Calculated properties

compound  symmetry  functional  remark  result
CaAg2In  Fm-3m  r²SCAN+SOC  -  cell volume (16 atoms) 343.0 Å³; volume per atom 21.44 Å³
MgNi2  Pnma  r²SCAN+rVV10  -  cell volume (Z = 4) 146.4 Å³
VGaAl2  I4/mmm  r²SCAN+rVV10  -  cell volume 114.6 Å³; number of atoms in the cell 8; volume per atom 14.33 Å³
CdZn3SeTe3  Cm  DFT (PBEsol)  -  cell volume 448.0 Å³; number of formula units Z 2
zincblende BP  F-43m  r²SCAN+D3(BJ)  -  cell volume (8 atoms) 91.94 Å³
Al2S3  I4_1md  DFT (r2SCAN)  -  cell volume (Z = 4) 478.9 Å³
Zr3Au2Al  Fd-3m  DFT (r2SCAN)  -  cell volume (Z = 16) 1889 Å³
AgCu  P4/mmm  r²SCAN+D4  -  cell volume (10 atoms) 141.6 Å³; volume per atom 14.16 Å³
PdNiGe2  Pmn2_1  DFT (PBE)  -  cell volume (Z = 2) 122.0 Å³; volume per atom 15.25 Å³
Mn2SnO6  Pnma  r²SCAN+U  -  cell volume (Z = 4) 400.7 Å³
Sc2Ir3Ga  Cmmm  DFT (r2SCAN)  -  cell volume 186.6 Å³; number of formula units Z 2
Pt2ScInTe5  C2/m  r²SCAN+rVV10  -  cell volume (72 atoms) 1880 Å³; volume per atom 26.11 Å³
ordered MgS0.5Se0.5  P-4m2  DFT (r2SCAN)  -  cell volume (4 atoms) 97.27 Å³
InN  F-43m  DFT (r2SCAN)  -  cell volume 124.9 Å³; number of formula units Z 4
Au2AgCu  Fm-3m  PET-OMat-S (machine-learned potential)  -  cell volume 264.4 Å³; number of formula units Z 4; volume per atom 16.53 Å³
ordered Mg0.5Zn0.5O  I4_1/amd  r²SCAN+rVV10  -  cell volume 151.0 Å³; number of atoms in the cell 16; volume per atom 9.440 Å³
MoSiC2  P-4m2  DFT (PBEsol)  -  cell volume (Z = 2) 92.06 Å³
LiCu2I3  Cmc2_1  r²SCAN+rVV10  -  cell volume 680.6 Å³; number of atoms in the cell 24; volume per atom 28.36 Å³
TiFe  Pm-3m  DFT (PBE)  -  cell volume 25.88 Å³; number of atoms in the cell 2
SnSi  Cm  HISS  -  cell volume 317.4 Å³; number of formula units Z 6
EuRe2AlC  Cmcm  PBE+U  -  cell volume 339.2 Å³; number of atoms in the cell 20
Cr2GaC  R3m  MACE-MPA-0 (machine-learned potential)  -  cell volume (hexagonal axes, Z = 3) 134.4 Å³
SrCaGe4O10  P1  DFT (r2SCAN)  doubtful  cell volume 188.3 Å³; number of atoms in the cell 16
rock-salt ScSb  Fm-3m  DFT (PBEsol)  -  cell volume 196.0 Å³; number of atoms in the cell 8